First-principles data

## P-6c2 BaTiSi3O9(0001) on P63/mmc MoS2(0001)
r2SCAN+rVV10 with HSE06 band edges results
valence band lineup (BaTiSi3O9 measured from MoS2): -2.28 eV
conduction band lineup (BaTiSi3O9 measured from MoS2): 1.34 eV

## P-3m1 CaMg2N2(0001) on P63/mmc BN(0001)
r2SCAN+rVV10 with HSE06 band edges results
valence band lineup (CaMg2N2 measured from BN): 3.85 eV
conduction band lineup (CaMg2N2 measured from BN): 1.64 eV

## tetragonal CuAlS2 (101)/tetragonal ZnGeP2 (101) heterointerface, fit 2
r2SCAN+rVV10 with HSE06 band edges results
remark: this method missed its lab check
valence band lineup (CuAlS2 measured from ZnGeP2): -0.77 eV

## cubic Mg2Si (111)/B3 BeTe (110) heterointerface
r2SCAN+rVV10 with HSE06 band edges results
valence band lineup (Mg2Si measured from BeTe): 1.10 eV
conduction band lineup (Mg2Si measured from BeTe): -0.74 eV

## t-HfO2 (100)/pyrochlore Lu2Sn2O7 (110) heterointerface
r2SCAN+rVV10 with HSE06 band edges results
valence band lineup (HfO2 measured from Lu2Sn2O7): 0.131 eV
conduction band lineup (HfO2 measured from Lu2Sn2O7): 1.98 eV

## orthorhombic Ag2GeS3 (100)/orthorhombic CaSO4 (100) heterointerface
r2SCAN+rVV10 with HSE06 band edges results
valence band lineup (Ag2GeS3 measured from CaSO4): 2.84 eV
conduction band lineup (Ag2GeS3 measured from CaSO4): -3.76 eV

## cubic GaSb (100)/tetragonal CdSnAs2 (100) heterointerface, fit 3
r2SCAN+rVV10 with dielectric-dependent hybrid r2SCAN band edges results
remark: not checked against measurements
valence band lineup (GaSb measured from CdSnAs2): 0.47 eV
conduction band lineup (GaSb measured from CdSnAs2): 0.86 eV

## tetragonal InGaP2 (112) [zincblende (110)]/cubic AlAs (110) heterointerface
r2SCAN+rVV10 with dielectric-dependent hybrid r2SCAN band edges results
remark: not checked against measurements
valence band lineup (InGaP2 measured from AlAs): 0.27 eV
conduction band lineup (InGaP2 measured from AlAs): -0.07 eV